Computed values

Within r2SCAN+rVV10 with HSE06 band edges, B₆O(0001) grown on trigonal SiO₂(101̄0), coincidence cell 2 is found to have a hole barrier from the film into the substrate of 2.48 eV and an electron barrier from the substrate into the film of -2.58 eV. Within r²SCAN, InMnY₂C in P4/mmm, No. 123 is found to have a formation energy per atom of -0.53 eV per atom. Cs2InCrF6 in Fm-3m was studied in r2SCAN+U shifted to the HSE06 gap, where its refractive index extrapolated to infinite wavelength equals 1.71, its high-frequency dielectric constant equals 2.94, its index of refraction n for 589 nm light equals 1.76, its reciprocal dispersive power equals 22, its direct optical absorption onset E_onset at 1 μm⁻¹ equals 4.50 eV and its theoretical offset of the absorption onset above the band gap equals 0.02 eV. Sn₇S₂Se₂Te₃ in R3̄m, No. 166 was studied in r²SCAN, where its ρ_calc equals 5.991 g/cm3, its average distance from each atom to its closest neighbor equals 3.018 Å, its unit-cell parameter a equals 4.327 Å, its c-axis length equals 73.62 Å and its Sn-site bond length averaged over the 6 nearest neighbours equals 3.055 Å. Al₂In₃N₂P₃ in R3m, No. 160 (uniaxially strained by -1.2% along [11̄00]) was studied in PBEsol, where its lowest zone-center optical phonon frequency (negative if imaginary) equals 39.27 1/cm. Within r²SCAN, the (110) surface of Cu₅La₅O₁₃ in P4/m, No. 83 (top layer a half-occupied layer of LaCuO, then O) is found to have a surface energy σ of 1.09 J m⁻². In5As3SO2 in Pmm2 was studied in SevenNet-l3i5 (machine-learned potential), where its atomic volume equals 27.3 Å3/atom. Fr3FeH6 in Fm-3m was studied in r²SCAN, where its magnetic polarization J equals 0.060 T. Pt₄Pd₃Mn in I4/mmm, No. 139 was studied in r²SCAN, where its G equals 70.7 GPa, its E equals 191 GPa, its transverse contraction ratio equals 0.35, its ρ_calc equals 16 g/cm3, its bulk modulus B equals 212 GPa and its universal elastic anisotropy (AU) equals 0.95. TaRuIrPt in Pmmm was studied in r²SCAN, where its formation energy per atom equals -0.65 eV per atom. Within r²SCAN, SnY₂CaC in P4/mmm, No. 123 is found to have an imaginary part of the interband dielectric function at 0.5 eV of 12, an imaginary part of the interband dielectric function at 0.75 eV of 11, an imaginary part of the interband dielectric function at 1 eV of 13, an imaginary part of the interband dielectric function at 1.25 eV of 14, an imaginary part of the interband dielectric function at 1.5 eV of 14 and an imaginary part of the interband dielectric function at 2 eV of 13. Within r²SCAN, Al₂InPd₃Y₃ in Amm2, No. 38 is found to have an incompressibility of 99 GPa. GaZn₃Au₆ in P2₁/m, No. 11 was studied in r²SCAN, where its bulk resistivity times mean free path along the axis where the product is largest equals 17.6 ×10⁻¹⁶ Ω m². InLa₃ in I4/mmm, No. 139 was studied in r²SCAN, where its La 5d orbital occupancy per atom equals 2.3, its mean energy of the filled lanthanum 5d states measured from the Fermi level equals -1.06 eV, its La 4f orbital occupancy per atom equals 0.1, its mean energy of the filled lanthanum 4f states measured from the Fermi level equals -0.74 eV, its In 5s orbital occupancy per atom equals 1.2 and its mean energy of the filled indium 5s states measured from the Fermi level equals -5.24 eV. Within r2SCAN+rVV10, C₂₂H₁₈CuEr₂N₂O₁₈ in P1̄, No. 2 is found to have an atomic volume of 9.9 Å3/atom. Within r2SCAN with spin–orbit coupling, p-type transport in rock salt GeSe (remark: The undoped crystal's own electrons and holes change the coefficient by 10 μV/K or more up to 10¹⁸ per cm³ at 300 K, up to 10¹⁹ at 600 K and up to 10¹⁹ at 900 K, and the second set's often at heavier doping and lower temperature too. Those values hang on the gap, and on giving electrons and holes the same relaxation time. r2SCAN usually makes a gap too narrow. HSE06 gives these bands a gap of 0.14 eV) is found to have a thermopower at 900 K for a doping level of 1e+18 cm⁻³ of 34 μV/K, a thermopower at 900 K for a doping level of 1e+19 cm⁻³ of 78 μV/K and a thermopower at 900 K for a doping level of 1e+20 cm⁻³ of 155 μV/K. Within r2SCAN+rVV10 with HSE06 band edges, C vacancy in C4H6N8S2 in P21/c (site 4e at 0.4 0.07 0.14, in equilibrium with the phases into which the crystal would decompose) is found to have an E_form at the VBM (q = +1) of 1.63 eV, an E_form at the VBM (q = 0) of 0.67 eV, an E_form at the VBM (q = -1) of 4.24 eV and an E_form at the VBM (q = -2) of 8.24 eV. Y substituting for La in Ba2LaRuO6 in R-3 (1 in 4) was studied in optPBE-vdW (remark: not the ground state; doubtful: the moment doesn't fit the electron count, so bands are partly filled on this k-mesh), where its theoretical electronic gap between occupied and empty levels equals 0.000 eV. C₂₆H₁₈Cl₆N₂O₂ in P1̄, No. 2 was studied in r2SCAN with spin–orbit coupling, where its spin splitting of the valence band equals 0.00 meV, its spin-splitting parameter α of the valence band equals 0.00 eV Å, its conduction-band spin splitting equals 0.00 meV and its coefficient α of the linear-in-k spin splitting in the conduction band equals 0.00 eV Å. ZnAg₂P₂O₇ in P4₂/mnm, No. 136 was studied in r²SCAN (remark: has imaginary modes; without LO-TO splitting), where its highest Γ-point phonon frequency equals 1209 1/cm. Within r²SCAN, SnPd₄Mg₂Sb in R3̄m, No. 166 is found to have a Pd 4d orbital occupancy per atom of 9.5, a mean energy of the filled palladium 4d states measured from the Fermi level of -3.39 eV, a Sn 5s orbital occupancy per atom of 1.4, a mean energy of the filled tin 5s states measured from the Fermi level of -8.36 eV, a Sn 5p orbital occupancy per atom of 3.2 and a mean energy of the filled tin 5p states measured from the Fermi level of -3.72 eV. Within r²SCAN, Mg substituting for Ag (site 2 of 4) in Ag4HgGe2S7 in Cc (1 in 8) is found to have a unit-cell parameter a of 18.04 Å, a cell length b of 6.812 Å, a c-axis length of 10.45 Å, a ⟨dNN⟩ (dopant site, 4-fold coordination) of 2.461 Å and a volume change per atom of 0.997 %. Within r²SCAN, SrRb₂P₄O₁₂ in I4̄, No. 82 is found to have a convex hull distance ΔE_hull of 0.0 meV atom⁻¹, a cohesive energy Ec of 5.28 eV per atom and a ρ_calc of 3.20 g/cm3. Within r²SCAN, CsKCN2 in Cm is found to have a ⟨q_Bader⟩(Cs) of 0.82 e, a ⟨q_Bader⟩(K) of 0.85 e, a ⟨q_Bader⟩(C) of 1.56 e and a ⟨q_Bader⟩(N) of -1.62 e. Within r2SCAN+rVV10 with HSE06 band edges, a zinc self-interstitial (Znᵢ) in Zn₂CdTe₃ in Cc, No. 9 (at the allowed chemical potentials that minimize its formation energy) is found to have an E_form at the VBM (q = +2) of -0.07 eV, an E_form at the VBM (q = +1) of 1.19 eV, an E_form at the VBM (q = 0) of 2.61 eV, an E_form at the VBM (q = -1) of 4.98 eV and an E_form at the VBM (q = -2) of 6.90 eV. The (110) surface of InNiSb in F-43m (10.9 Å film) was studied in PBEsol+DMFT, where its max. long-lived d moment (PM state) equals 0.072 μB, its maximum instantaneous local moment of a d shell equals 0.959 μB and its quasiparticle mass renormalization equals 1.177. Within r2SCAN+U shifted to the HSE06 gap, MoCrO₄ in Cmmm, No. 65 is found to have a refractive index for 589 nm light polarised parallel to the a-axis of 3.15, a b-axis refractive index at 589 nm of 2.59 and a refractive index along the c axis at 589 nm of 2.72. A chlorine-for-oxygen substitution (Cl(O)) in C₁₃H₂₀N₂O in P1̄, No. 2 was studied in r2SCAN+rVV10 with HSE06 band edges, where its (+/0) charge transition level above the VBM equals 1.65 eV, its (+/0) charge transition level below the CBM equals 3.64 eV, its (0/-) charge transition level above the VBM equals 3.28 eV and its (0/-) charge transition level below the CBM equals 2.00 eV. Li3TaNb2Co3Al3 in P1 was studied in HISS (remark: doubtful: it includes the strain energy of another functional's geometry), where its energy relative to the Imm2 ordering with 100% unlike pairs equals 171.0 meV atom⁻¹. Within r2SCAN with hybrid band edges, a-Ti₀.₉Sc₀.₁O₁.₉₅ on GaN (remark: a learned potential made the glass) is found to have a valence-band offset ΔEv (barrier for holes) of 1.08 eV. Li2SiS3 in Cmc21 was studied in PBEsol+D3(BJ) (remark: doubtful: it includes the strain energy of another functional's geometry), where its formation energy per atom equals -1.16 eV per atom. Measurements on MnCsBr3 (P63/mmc) find an ordered moment of 3.5 μB (CsNiCl3 type, for Mn, 4.5 K). Within HSE06, MnCsBr₃ in P6₃/mmc, No. 194 is found to have a maximum absolute local magnetic moment on Mn (atomic-sphere integration) of 4.54 μB.